Calculated properties

Q: What does r2SCAN meta-GGA give for GeHoSn (Cmcm)?
A: The mean Bader charge (Ho) is 1.51 e, the mean Bader charge (Sn) is -0.50 e and the mean Bader charge (Ge) is -1.01 e.

Q: What does r2SCAN meta-GGA give for Sc3Rh4Ga8 (Fm-3m)?
A: The mean Bader charge (Sc) is 1.52 e, the mean Bader charge (Rh) is -1.22 e and the mean Bader charge (Ga) is 0.04 e.